Calculated properties

monoclinic Y2AgSi2 [C2/m, No. 12] | DFT-r2SCAN | unit cell volume (20 atoms): 415.2 Å³